Computed values

Q: What does r2SCAN give for YAlO3 (space group Imma) (-2% uniaxial strain along [100])?
A: The d_max from Y to its first coordination shell is 2.337 Å and the strain averaged over the two transverse directions is 0.426 %.